| Crystal | Space group | Case | experiment | Functional | Remark | Result |
|---|---|---|---|---|---|---|
| TiCo3Ga2 | No. 123 | - | - | r2SCAN | - | imaginary dielectric function ε2 (interband only) at 0.5 eV 7.7; imaginary dielectric function ε2 (interband only) at 0.75 eV 27; imaginary dielectric function ε2 (interband only) at 1 eV 22; imaginary dielectric function ε2 (interband only) at 1.25 eV 17; imaginary dielectric function ε2 (interband only) at 1.5 eV 18; imaginary dielectric function ε2 (interband only) at 2 eV 20 |
| MgZrPd2Ga2 | P-3m1 | - | - | r2SCAN | - | Zr 4d contribution to N(EF) in states per eV per Zr atom 1.32; Pd 4d contribution to N(EF) in states per eV per Pd atom 0.30; Ga 4s contribution to N(EF) in states per eV per Ga atom 0.031; Ga 4p contribution to N(EF) in states per eV per Ga atom 0.47 |
| Pt2Cu(001) surface | No. 139 | 11.2 Å film | - | r2SCAN | - | DOS within ~0.2 eV of EF 1.353 states/eV per atom |
| ScHfRu2 | No. 123 | - | - | r2SCAN | - | 450 nm reflectance 43 %; 550 nm reflectance 48 %; 633 nm reflectance 49 %; 650 nm reflectance 48 % |
| zircon (ZrSiO4) | - | fluorine–phosphorus defect pair (F_O–P_Si) | - | r2SCAN | some electrons of F_O–P_Si(-4) may be the host's own; the host may rearrange around F_O(-1); some electrons of P_Si(-3) may be the host's own | pairing energy ((F_O–P_Si)′′′′ formed from F_O′ + P_Si′′′, positive = bound) 1.79 eV |
| CaLaFeCrO6 | Pc | - | - | r2SCAN+U | - | second-order elastic constant C11 317 GPa; second-order elastic constant C12 128 GPa; second-order elastic constant C13 131 GPa; second-order elastic constant C22 288 GPa; second-order elastic constant C23 121 GPa; second-order elastic constant C33 309 GPa |
| Tl2SnAs2S6 | P-3 | - | - | r2SCAN+rVV10 | - | magnetization M 0.00 μB per atom |
| InPSb (Sb fraction 0.1875)–InP heterointerface (substrate: InP0.8125Sb0.1875(001)) | - | - | - | HSE06 + spin-orbit coupling | - | ΔEc (InP relative to InP0.8125Sb0.1875) 0.0651 eV; ΔEv (InP0.8125Sb0.1875 relative to InP) 0.287 eV; theoretical band gap Eg of InP0.8125Sb0.1875 0.810 eV; theoretical band gap Eg of InP 1.16 eV |
| CrRu4Ga3 | I4/mmm | - | - | r2SCAN | - | maximum ρλ over the transport axes 13.2 ×10⁻¹⁶ Ω m²; spin polarisation of the current -24 % |
| KCuCdS2 | No. 13 | - | - | r2SCAN+rVV10 | - | formation energy -0.84 eV/atom |
| C15H19ClN2Pd | No. 2 | - | - | r2SCAN | - | r2SCAN band gap before spin-orbit correction 2.33 eV |
| trirutile ZnTa2O6 | - | - | ZnTa2O6 (Pbcn): band gap 4.36 eV | GW (G₀W₀@r2SCAN) | - | theoretical band gap Eg 4.77 eV |
| TiPd2 | No. 139 | - | - | r2SCAN | - | L* value 77; CIE 1976 a* coordinate 0.00; b* coordinate in CIELAB colour space -2; C*ab 2 |
| Sc3NbMn8 | No. 1 | - | - | r2SCAN | - | EFG tensor eigenvalue Vzz for Nb 1.22 ×10²¹ V/m²; EFG asymmetry parameter η at the Nb site 0.89; Nb NQCC (absolute value) 9.44 MHz; highest NQR transition frequency for Nb 1.47 MHz |
| In0.76Sn0.17Hf0.07O1.62 glass | - | - | - | r2SCAN+rVV10 | a learned potential made the glass | density 6.97 g/cm3 |
| MoPd4 | I4/m | +2% biaxial strain in the (001) plane | - | SevenNet-l3i5 (machine-learned potential) | - | frequency of the lowest Γ-point optical mode (negative values denote imaginary frequencies) 106.2 cm⁻¹ |